Simulation summary

Formula  Symmetry  Case  Functional  Remark  Result
PdCaP2O7  Imma  O_{i} center  r²SCAN with HSE06 band edges  further charges may be stable  number of singly occupied orbitals in the 0 charge state 2; number of singly occupied orbitals in the -1 charge state 3
Cd2MgSe2S  Cmc21  (110) surface plane, outermost layer MgCdSeS, subsurface CdSe  r²SCAN+rVV10  -  half the trace of the surface stress tensor (tensile positive) 0.1 N/m
Al2Rh2Si  P-3m1  in the Co2Al2Si lattice  HSE06 hybrid DFT  -  compression modulus 354 GPa
CaZn2As2  P-3m1  -  r2SCAN meta-GGA  -  highest phonon frequency ω_max 254 cm^-1; maximum ωLO(Γ) 249 cm^-1; average phonon frequency 150 cm^-1; ΘD from the first moment of the phonon DOS 288 K; width of the largest phonon bandgap 0 cm^-1; zero-point vibrational energy (ZPVE) 27.9 meV per atom
Rb2NaPaS4  P2/m  -  r²SCAN+rVV10  -  distance to the convex hull 20 meV per atom; energy of cohesion 4.43 eV atom⁻¹; density 4.15 g/cc; formation enthalpy with spin-orbit coupling -1.697 eV atom⁻¹
kagome Sn2Fe3  -  -  r2SCAN meta-GGA  -  r2SCAN work of adhesion to Zn(0001) 1.53 J/m^2; wetting ratio Wad/2γ with Zn(0001) (r²SCAN) 1.967
GaAg3  Pm-3m  -  GGA-PBEsol  -  formation energy from the elements -0.02 eV atom⁻¹
Sr3Al4  Immm  -  r2SCAN meta-GGA  -  compression modulus 34 GPa
Sc4Ru3Cu  P4/mmm  -  r2SCAN meta-GGA  -  imaginary part of the interband dielectric function at 0.5 eV 78; imaginary part of the interband dielectric function at 0.75 eV 44; imaginary part of the interband dielectric function at 1 eV 30; imaginary part of the interband dielectric function at 1.25 eV 22; imaginary part of the interband dielectric function at 1.5 eV 16; imaginary part of the interband dielectric function at 2 eV 15
cubic SrPd2 (100) deposited on tetragonal RbAlF4 (001)  -  -  r²SCAN+rVV10  this method failed a lab check: work of separation  work of separation 0.64 J/m^2
Al12Cu5Ca2  R-3m  -  r2SCAN meta-GGA  -  spectral width of the indefinite-permittivity range 0.00 eV; ⟨ε2^inter⟩ (800–2500 nm) 65
ZrNa2Se3  C2/m  -  r2SCAN meta-GGA  -  elastic tensor component C46 5.6 GPa